{"formula": "CaAg2Se2", "sg": "#164", "xc": "LDA", "volume of the unit cell (5 atoms) [Å³]": 106.4}
{"formula": "EuAu2Sn", "sg": "#225", "xc": "PBEsol", "volume of the unit cell [Å³]": 347.4, "number of atoms in the cell": 16}
{"formula": "Cd3HgZn2Te6", "sg": "#156", "xc": "Stillinger-Weber (force field)", "volume of the unit cell [Å³]": 382.9, "number of formula units Z": 1}
{"formula": "Pt3Cu2", "sg": "#166", "xc": "mBEEF", "volume of the unit cell (hexagonal axes, Z = 3) [Å³]": 202.1}
{"formula": "Cs2TeI4", "sg": "#139", "xc": "r2SCAN+D4", "volume of the unit cell [Å³]": 733.5, "number of formula units Z": 2}
{"formula": "Ti2Ni4ZnAl", "sg": "#164", "xc": "SevenNet-0 (machine-learned potential)", "volume of the unit cell [Å³]": 106.9, "number of formula units Z": 1}
{"formula": "MoFeIrPb", "sg": "#160", "xc": "r2SCAN", "remark": "doubtful", "volume of the unit cell (hexagonal axes, Z = 3) [Å³]": 194.7, "volume per atom [Å³]": 16.23}
{"formula": "VNb5N6", "sg": "R32", "xc": "SevenNet-l3i5 (machine-learned potential)", "volume of the unit cell (hexagonal axes) [Å³]": 391.2, "number of formula units Z": 3}
{"formula": "NbCd2Ag", "sg": "#123", "xc": "PBEsol", "volume of the unit cell [Å³]": 72.35, "number of formula units Z": 1}
{"formula": "Sn3Si7", "sg": "I-4m2", "xc": "GFN1-xTB (tight binding)", "volume of the unit cell (20 atoms) [Å³]": 499.0}
{"formula": "CsCl-type BeNi", "xc": "PBE", "volume of the unit cell (2 atoms) [Å³]": 17.83}
{"formula": "HfZr2TiN4", "sg": "#47", "xc": "PBEsol", "volume of the unit cell (8 atoms) [Å³]": 89.24}
{"formula": "MnSi2", "sg": "#140", "xc": "PBE", "volume of the unit cell [Å³]": 150.5, "number of formula units Z": 4}
{"formula": "Tb5Ge3B", "sg": "#193", "xc": "r2SCAN", "volume of the unit cell [Å³]": 414.4, "number of formula units Z": 2}
{"formula": "TiTaCrIr", "sg": "F-43m", "xc": "r2SCAN", "volume of the unit cell (Z = 4) [Å³]": 236.8, "volume per atom [Å³]": 14.80}
{"formula": "GaAl2", "sg": "#164", "xc": "MACE-MPA-0 (machine-learned potential)", "volume of the unit cell (3 atoms) [Å³]": 50.92}